First-principles data

## SmNi2B2 (#15)
DFT (r2SCAN) results
unit cell volume (20 atoms): 248.2 Å³

## HgCaC4N4S4 (#82)
r2SCAN+SOC results
conventional cell volume (28 atoms): 566.7 Å³

## LiFe2WO6 (Fdd2)
r2SCAN+U results
cell volume V: 864.0 Å³
number of formula units Z: 8

## Sc6Lu2CN (#225)
PET-OMat-S (machine-learned potential) results
unit-cell volume: 813.8 Å³
number of formula units Z: 4

## CaScTiPt2 (I-4m2)
SCAN+rVV10 results
unit cell volume: 207.0 Å³
number of atoms in the cell: 10
volume per atom: 20.70 Å³

## Ti2CdN (#194)
DFT (r2SCAN) results
volume of the unit cell: 114.0 Å³
number of atoms in the cell: 8

## LaAc3 (#221)
PET-OMat-S (machine-learned potential) results
conventional cell volume (4 atoms): 171.8 Å³

## LiAlHO (P-3m1)
r2SCAN+rVV10 results
cell volume V (Z = 4): 139.5 Å³

## EuTi2Sb2O (#123)
DFT (r2SCAN) results
conventional cell volume: 129.3 Å³
number of formula units Z: 1
volume per atom: 21.55 Å³

## SrV3O9 (#20)
DFT (r2SCAN) results
volume of the unit cell (Z = 4): 882.4 Å³

## Ti4AuC2As (#187)
DFT (r2SCAN) results
unit cell volume: 108.9 Å³
number of formula units Z: 1
volume per atom: 13.61 Å³

## B2NAs (R3m)
GFN1-xTB (tight binding) results
volume of the conventional unit cell (hexagonal axes): 116.7 Å³
number of atoms in the cell: 12

## Zr3Si (#86)
DFT (r2SCAN) results
unit cell volume: 661.8 Å³
number of atoms in the cell: 32

## Pa2Fe3Co (#194)
DFT (r2SCAN) results
volume of the unit cell (12 atoms): 186.1 Å³

## ZnBeSe2 (#122)
hybrid DFT (HSE06) results
cell volume V (Z = 4): 317.8 Å³
volume per atom: 19.86 Å³

## C15H17N5S2 (#2)
r2SCAN+rVV10 results
cell volume V (Z = 2): 744.1 Å³